DFT results

AgScCr2O8·2H2O (P-1), holes | HSE06 with spin–orbit coupling (remark: The holes are so heavy that they may hop rather than move in bands, which the calculation assumes) | S (300 K, doping 1e+18 cm⁻³) 713 uV/K | S (300 K, doping 1e+19 cm⁻³) 515 uV/K | S (300 K, doping 1e+20 cm⁻³) 319 uV/K | S (300 K, doping 1e+21 cm⁻³) 136 uV/K
MgZn2O3 (P-3m1), valence-band holes | HSE06 with spin–orbit coupling | S (300 K, doping 1e+18 cm⁻³) 702 uV/K | S (300 K, doping 1e+19 cm⁻³) 504 uV/K | S (300 K, doping 1e+20 cm⁻³) 311 uV/K | S (300 K, doping 1e+21 cm⁻³) 161 uV/K
Ta2NiRuSn2 (I-42d), valence-band holes | HSE06 with spin–orbit coupling | S (300 K, doping 1e+18 cm⁻³) 437 uV/K | S (300 K, doping 1e+19 cm⁻³) 246 uV/K | S (300 K, doping 1e+20 cm⁻³) 111 uV/K | S (300 K, doping 1e+21 cm⁻³) 90 uV/K
RbBe2P3O10 (C2/c), electrons | r²SCAN with spin–orbit coupling | S (300 K, doping 1e+18 cm⁻³) -415 uV/K | S (300 K, doping 1e+19 cm⁻³) -223 uV/K | S (300 K, doping 1e+20 cm⁻³) -74 uV/K